DFT results

ZrTi3In2N2 in P3m1 by r2SCAN → average volume per atom 15.1 Å³ per atom
monoclinic ZrO2 in No. 14, Ge–vacancy complex (Ge(Zr)–Va(Zr)) by PBE0 (remark: Ge_Zr–v_Zr(-4) may not be converged; Ge_Zr–v_Zr(-6) may not be converged) → (−4/−6) transition level above the valence band 4.74 eV
monoclinic MoTe2 (001)/cubic TiC (100) stack by r²SCAN+rVV10 → work of separation W_sep 0.576 J/m2, minimum interfacial distance 2.88 angstrom, Φ(MoTe2) − Φ(TiC) 0.189 eV
AuCs3O in No. 194 by r²SCAN+rVV10, from the elastic constants → vL (polycrystal) 1.92 km/s, transverse elastic wave velocity vt of the polycrystalline material 0.93 km/s, ΘD (elastic) 85 K
Na3YB2O6 in No. 14 by r2SCAN → high-frequency relative permittivity 2.64, ε_ionic 6.45, real part of the refractive index 1.63, refractive index anisotropy (Δn) 0.028, reflectivity below the band gap 0.057, electronic part of the polarisability (αel) 12.2 Å³ per formula unit
Pu3HgTl4O12 in No. 229 by r2SCAN → Pu-projected spin moment magnitude from a calculation with spin-orbit coupling 1.83 μ_B, total spin magnetic moment with spin-orbit coupling 5.64 μB per formula unit
Rh2O3(II)-type In2O3, +1.5% uniaxial strain along [010] by HSE06 → computed VBM–CBM gap 2.41 eV [lab value: unstrained In2O3 (bixbyite, Ia-3): optical gap 3.71 eV]
GeSe2 in No. 12, substitutional P on the Se site (P(Se)), 1 in 24 by TM → total magnetic moment per cell 1 μ_B, largest atomic spin magnetic moment 0.331 μ_B
amorphous Si77Y18B5 oxynitride with 43% N by r²SCAN+rVV10 (remark: a learned potential made the glass) → high-frequency relative permittivity (ε∞) 3.26, ε_static 8.17
RbF in No. 221 by r2SCAN → number of electrons in occupied 4p states per Rb atom 6.0, centre of gravity of the occupied Rb 4p states with respect to the top of the valence band -7.81 eV, number of electrons in occupied 2p states per F atom 5.9, centre of gravity of the occupied F 2p states with respect to the top of the valence band -0.38 eV
AgLuSrS3 in No. 12 by r2SCAN → Lu-site Vzz 2.91 ×10²¹ V/m², ηQ(Lu) 0.94, magnitude of the Lu quadrupole coupling constant 246 MHz, highest Lu NQR frequency 47.7 MHz
BiGa2Sr6 in No. 71 by r2SCAN → total spin magnetic moment with spin-orbit coupling 0.93 μB per formula unit
AuN2Te in No. 2 by r²SCAN + spin-orbit coupling (remark: The undoped crystal's own electrons and holes change the coefficient by 10 μV/K or more up to 10¹⁸ per cm³ at 600 K and up to 10¹⁹ at 900 K, and the second set's often at heavier doping and lower temperature too. Those values hang on the gap, and on giving electrons and holes the same relaxation time. r2SCAN usually makes a gap too narrow. HSE06 gives these bands a gap of 1.13 eV) → 600 K intrinsic carrier concentration 8.2e+16 cm⁻³, 900 K intrinsic carrier concentration 1.9e+18 cm⁻³
NbU3Sb5 in No. 193 by r²SCAN+rVV10 → total magnetic moment per atom 0.00 μB per atom
TaAs2 in No. 181 by PBEsol (remark: doubtful) → electronic density of states near the Fermi level (within about 0.2 eV) 0.501 states/eV per atom
CoRhV6 in No. 200 by PBEsol → computed VBM–CBM gap 0.00 eV